- Cs$_4$GeSb$_2$Cl$_{12}$ [#166]: r2SCAN+rVV10 energy above hull 2 meV/atom, cohesive energy 3.18 eV/atom, density 3.56 g/cm³, formation energy with spin-orbit coupling -1.679 eV/atom
- ZnIn2SnO6 [R3]: r2SCAN meta-GGA energy above hull 40 meV/atom, cohesive energy 4.43 eV/atom, density 7.02 g/cm³, formation energy with spin-orbit coupling -1.769 eV/atom
- strontium zinc phosphide Sr$_2$ZnP$_2$ [#36]: r2SCAN+rVV10 energy above hull 0.0 meV/atom, cohesive energy 3.65 eV/atom, density 4.02 g/cm³
- TlSbSe2 [P21/m]: r2SCAN+rVV10 energy above hull 0.0 meV/atom, cohesive energy 3.03 eV/atom, density 7.17 g/cm³, formation energy with spin-orbit coupling -0.352 eV/atom
- C$_2$H$_4$Cl$_2$ [#62]: r2SCAN+rVV10 energy above hull 91 meV/atom, cohesive energy 3.73 eV/atom, density 1.66 g/cm³
- LaWO$_4$Br [#12]: r2SCAN meta-GGA energy above hull 0.0 meV/atom, cohesive energy 6.28 eV/atom, density 5.48 g/cm³, formation energy with spin-orbit coupling -2.764 eV/atom
- potassium sodium iron oxide KNaFeO$_3$ [#15]: r2SCAN+U energy above hull 0.0 meV/atom, density 3.40 g/cm³
- Gd$_2$ICl$_5$ [#6]: r2SCAN+rVV10 energy above hull 23 meV/atom, cohesive energy 4.56 eV/atom, density 4.79 g/cm³, formation energy with spin-orbit coupling -2.481 eV/atom
- potassium cobalt vanadium chloride KCoVCl$_6$ [#5]: r2SCAN+U+rVV10 energy above hull 15 meV/atom, density 2.60 g/cm³
- strontium gallium tantalum oxide Sr$_4$GaTaO$_8$ [#65]: r2SCAN meta-GGA energy above hull 0.0 meV/atom, cohesive energy 5.95 eV/atom, density 6.21 g/cm³, formation energy with spin-orbit coupling -3.042 eV/atom
- Li3SmDy2S6 [C2/m]: r2SCAN meta-GGA (remark: 4f levels left out) energy above hull 1 meV/atom, density 4.60 g/cm³
- rubidium scandium neptunium sulfide Rb$_3$Sc$_2$NpS$_6$ [#12]: r2SCAN+rVV10 energy above hull 14 meV/atom, cohesive energy 4.83 eV/atom, density 4.20 g/cm³, formation energy with spin-orbit coupling -1.962 eV/atom
- In$_2$SnGeBr$_6$ [#99]: r2SCAN+rVV10 energy above hull 159 meV/atom, cohesive energy 2.82 eV/atom, density 4.16 g/cm³, formation energy with spin-orbit coupling -0.638 eV/atom
- cadmium uranium oxide Cd$_3$UO$_6$ [#148]: r2SCAN meta-GGA energy above hull 17 meV/atom, cohesive energy 4.65 eV/atom, density 7.68 g/cm³, formation energy with spin-orbit coupling -2.105 eV/atom
- lutetium tantalum oxide Lu$_3$TaO$_7$ [#62]: r2SCAN meta-GGA energy above hull 31 meV/atom, cohesive energy 7.36 eV/atom, density 9.72 g/cm³, formation energy with spin-orbit coupling -3.641 eV/atom
- CuInSeS [#24]: r2SCAN meta-GGA energy above hull 5 meV/atom, cohesive energy 3.54 eV/atom, density 5.26 g/cm³
- tungsten chloride WCl$_4$ [#2]: r2SCAN+U+rVV10 energy above hull 31 meV/atom, density 4.39 g/cm³; vs experiment: WCl4 (C2/m): density 4.624 g/cm³
- NaLiBa2Cl6 [P21/c]: r2SCAN+rVV10 energy above hull 20 meV/atom, cohesive energy 4.16 eV/atom, density 3.37 g/cm³
- monoclinic CeCo2Br8 [C2/c, monoclinic]: r2SCAN+U+rVV10 energy above hull 104 meV/atom, density 4.32 g/cm³
- LiSr2CuP2 [P-6m2]: r2SCAN meta-GGA energy above hull 20 meV/atom, cohesive energy 3.68 eV/atom, density 3.99 g/cm³
- rubidium gold iodide RbAuI$_3$ [#12]: r2SCAN+rVV10 energy above hull 0.0 meV/atom, cohesive energy 2.55 eV/atom, density 5.54 g/cm³, formation energy with spin-orbit coupling -0.737 eV/atom
- C$_{34}$H$_{28}$CaN$_2$O$_8$P$_2$ [#5]: r2SCAN+rVV10 energy above hull 202 meV/atom, cohesive energy 5.28 eV/atom, density 1.52 g/cm³
- C$_8$H$_{12}$Cl$_4$N$_4$S$_2$Zn [#2]: r2SCAN+rVV10 energy above hull 169 meV/atom, cohesive energy 4.28 eV/atom, density 1.88 g/cm³
- C$_8$H$_{20}$AlN$_3$ [#2]: r2SCAN+rVV10 energy above hull 210 meV/atom, cohesive energy 4.08 eV/atom, density 1.20 g/cm³